Simulation summary

| Formula | Symmetry | Functional | Result |
|---|---|---|---|
| Ti₃TaNb₂GeSi₂ | Cm | GGA-PBEsol | cell volume (36 atoms) 564.5 Å³ |
| KLiF₂ | P4/nmm | r2SCAN+rVV10 | cell volume 103.0 Å³; number of formula units Z 2 |
| ZnCd₃Te₄ | P4̄3m | GGA-PBEsol | unit cell volume 260.0 Å³; number of formula units Z 1 |
| Rb₂LiCoBr₆ | P3̄m1 | r2SCAN+U+rVV10 | unit cell volume (Z = 1) 288.2 Å³ |
| PrIr3Ga2 | P6/mmm | r²SCAN | cell volume (Z = 1) 105.0 Å³ |
| AgIn | P3m1 | GGA-PBEsol | volume of the conventional unit cell 81.44 Å³; number of formula units Z 2 |
| strontium monosilicide | Cmcm | revTPSS | unit-cell volume (Z = 4) 219.6 Å³ |
| La₁₂Co₆Ga | Im3̄ | r²SCAN | cell volume (Z = 2) 1042 Å³; volume per atom 27.41 Å³ |
| SrPbSO₆ | P312 | PET-OMat-S (machine-learned potential) | cell volume V 125.4 Å³; number of atoms in the cell 9 |
| WMoRu₅Ir | P1 | r²SCAN | cell volume V (Z = 3) 337.6 Å³ |
| Sc₄AuAg₃ | P4/mmm | HSE | cell volume V 160.4 Å³; number of atoms in the cell 8 |
| SnSi3Ge6 | Cm | SevenNet-0 (machine-learned potential) | unit cell volume (20 atoms) 470.6 Å³ |